Formula, Symmetry, System, Functional, K0 [GPa]
CuAsTe, "Pnma, no. 62", -, DFT-r2SCAN, 60
K₂In₂SiGe₃O₁₂, "P1, no. 1", -, DFT-PBEsol, 93
MgBe₂As₂, "P-3m1, no. 164", -, r²SCAN+rVV10, 83
Sr₆BiO₈, "Fm-3m, no. 225", -, DFT-r2SCAN, 86
La₄SiPSe₂, "P2/m, no. 10", -, r²SCAN+rVV10, 70
Y₂NbPd₉, "P4/mmm, no. 123", -, DFT-r2SCAN, 158
Mg₅Si₃, "I4/mcm, no. 140", -, DFT-r2SCAN, 57
Mg4PtCu, I422, -, DFT-r2SCAN, 73
Mg₂LaSmCu₄, "P-3m1, no. 164", (2+2) SL, SevenNet-0 (machine-learned potential), 63
ponomarevite (K₄Cu₄OCl₁₀), -, -, DFT-r2SCAN, 17
ScPtAu₂, "I4/mmm, no. 139", -, DFT-r2SCAN, 160
La4PdPTe2, P2/m, -, r²SCAN+rVV10, 63
Ag₂MgZr₂F₁₄, "C2/m, no. 12", -, DFT-r2SCAN, 77
CaAuGa, "Pnma, no. 62", -, r²SCAN+rVV10, 76
Pa2ReC2, I4/mmm, -, DFT-r2SCAN, 188
Sb₂Se₂S, "Pnma, no. 62", -, r²SCAN+rVV10, 26